When Al₅N₃As₂ in C2 is calculated with PBEsol, the volume of the conventional unit cell (Z = 2) is 285.5 Å³.

We ran r2SCAN+rVV10 on AuCs₆H₂Br₃ in C2/m and found that its unit-cell volume (24 atoms) is 1005 Å³.

When W₃Ag₃Ta₂ in R-3m is calculated with PBE, the unit cell volume (hexagonal axes, Z = 3) is 408.7 Å³ and the volume per atom is 17.03 Å³.

When InPdCoHf in P4/nmm is calculated with PBEsol, the volume of the unit cell (8 atoms) is 126.9 Å³.

When In3GaSbAs3 in R3m is calculated with PBEsol, the unit cell volume (hexagonal axes) is 678.6 Å³ and the number of formula units Z is 3.

We ran HSE06 on Nd3InN in Pm-3m (remark: doubtful: the cells may be in different spin or electronic states, so their differences needn't come from the stated change) and found that its unit cell volume is 134.3 Å³ and its number of formula units Z is 1.

When Si₃C in P3m1 is calculated with vdW-DF-C09, the volume of the unit cell is 59.36 Å³, the number of atoms in the cell is 4 and the volume per atom is 14.84 Å³.

When NbWAl10 in P312 is calculated with MACE-MPA-0 (machine-learned potential), the unit cell volume is 185.1 Å³ and the number of formula units Z is 1.

We ran r²SCAN on GaAl₃Ca₄O₁₀ in C2/m and found that its unit cell volume (36 atoms) is 419.5 Å³ and its volume per atom is 11.65 Å³.

We ran r²SCAN on PdY₃ in Pnma and found that its conventional cell volume (Z = 4) is 452.2 Å³.

We ran r2SCAN+rVV10 on SrSbAs in Pm and found that its cell volume V is 172.6 Å³ and its number of atoms in the cell is 6.

We ran HSE06 on Rh₂TaHf in P-1 and found that its unit cell volume is 134.1 Å³ and its number of atoms in the cell is 8.

When HfSbPS₆ in P2₁/c is calculated with r2SCAN+rVV10, the volume of the conventional unit cell (Z = 4) is 872.6 Å³ and the volume per atom is 24.24 Å³.

We ran SevenNet-l3i5 (machine-learned potential) on TiRb₂F₅ in P4/mmm and found that its unit-cell volume is 165.6 Å³ and its number of formula units Z is 1.

We ran vdW-DF-cx on InCdZnNaS₄ in Cm and found that its unit cell volume (16 atoms) is 385.9 Å³.

We ran rev-vdW-DF2 on AlB2-type TaB₂ and found that its unit cell volume is 27.34 Å³ and its number of formula units Z is 1.

When Na6Ti2MnF18 in P-3m1 is calculated with PBE+U, the unit-cell volume (Z = 1) is 379.9 Å³.

We ran PBE on ScGaN₂ in P4/mmm and found that its conventional cell volume (4 atoms) is 43.10 Å³.

We ran r²SCAN on Ba5Ta2O10 in Cmc21 and found that its unit-cell volume is 1168 Å³, its number of formula units Z is 4 and its volume per atom is 17.17 Å³.

When ZrMg₇ in Fm-3m is calculated with PBE, the cell volume V (Z = 4) is 727.6 Å³.

We ran PBEsol on HgCu₂SiSTe₂Se in Cm and found that its unit cell volume is 380.0 Å³, its number of formula units Z is 2 and its volume per atom is 23.75 Å³.

When Al₂ScYN₄ in Pmm2 is calculated with LDA, the cell volume is 83.63 Å³ and the number of atoms in the cell is 8.

When Bi2S3 in R-3m is calculated with PET-MAD-S 1.6+D3(BJ) (machine-learned potential), the conventional cell volume (hexagonal axes, 15 atoms) is 389.2 Å³.

We ran PBEsol on NbBiTe₄ in Pmn2₁ and found that its unit cell volume (Z = 2) is 363.0 Å³ and its volume per atom is 30.25 Å³.